Calculated properties

PET-OMat-S (machine-learned potential) gives SbAlB2P4 in Pm (at the lattice parameters of GaAlB2P4) a lowest q = 0 optical phonon frequency ν_opt (minus sign if imaginary) of 59.08 1/cm.